1. cubic LaZn(110) on top of orthorhombic CoAsS(010): r2SCAN+rVV10 (remark: this method failed a lab check: work of separation) work of separation 2.10 J/m²
2. Im-3m Ta(110) on F-43m YNiSb(110): r2SCAN+rVV10 (remark: this method failed a lab check: work of separation) work of separation 3.38 J/m²
3. chalcopyrite AgAlTe<sub>2</sub>(110) on top of cubic BaF<sub>2</sub>(110): r2SCAN+rVV10 work of separation 0.753 J/m², shortest distance across 1.73 Å, interface dipole 2.11 eV
4. C2/m NbSb2(20-1) on Fm-3m Al(111): r2SCAN+rVV10 work of separation 1.37 J/m², shortest distance across 2.70 Å, contact potential 0.688 eV
5. perovskite GdGaO<sub>3</sub>(100) on top of perovskite YScO<sub>3</sub>(100): r2SCAN+rVV10 work of separation 3.31 J/m², shortest distance across 1.98 Å, interface dipole 0.64 eV
6. hexagonal BeO(10-10) on top of TiO<sub>2</sub>(110) (P4<sub>2</sub>/mnm), lattice match 3: r2SCAN+rVV10 work of separation 0.442 J/m², shortest distance across 1.65 Å, interface dipole 0.170 eV
7. rhombohedral HgIn(11-20) on top of cubic AlSb(111)B, lattice match 3: r2SCAN+rVV10 (remark: this method failed a lab check: work of separation) work of separation 1.13 J/m²
8. tetragonal CuInSe<sub>2</sub>(110) on top of chalcopyrite CuAlTe<sub>2</sub>(110): r2SCAN+rVV10 work of separation 1.08 J/m², shortest distance across 2.40 Å, interface dipole 0.05 eV
9. trigonal La<sub>2</sub>O<sub>3</sub>(0001) on top of hexagonal ZnO(0001)A: r2SCAN+rVV10 work of separation 2.14 J/m², shortest distance across 2.00 Å, interface dipole 0.689 eV
10. cubic GaN(110) on top of zinc-blende ZnTe(110): r2SCAN+rVV10 work of separation 0.982 J/m², shortest distance across 2.02 Å, interface dipole 0.00980 eV
11. hexagonal MoSe<sub>2</sub>(0001) on top of monoclinic Ta<sub>2</sub>O<sub>5</sub>(100): r2SCAN+rVV10 work of separation 0.40 J/m², shortest distance across 3.04 Å, interface dipole -0.14 eV
12. cubic AlSb(111)B on top of rhombohedral ZnGeO<sub>3</sub>(0001): r2SCAN+rVV10 work of separation 1.49 J/m², shortest distance across 1.80 Å, interface dipole 0.778 eV